Task: estimate the r2SCAN's bands fitted to HSE06's (with spin-orbit coupling) result for TiS3 [P21/m] (temperature: 600, bands: hse06, doping: 21).
Answer: band gap E_g used in the calculation (HSE06 including spin–orbit interaction, overlap counted as negative) 1.08 eV

Q: What does r2SCAN's bands fitted to HSE06's (with spin-orbit coupling) give for ZnSb2 [P41212] (temperature: 600, bands: hse06, doping: 19)?
A: The band gap E_g used in the calculation (HSE06 including spin–orbit interaction, overlap counted as negative) is 1.21 eV.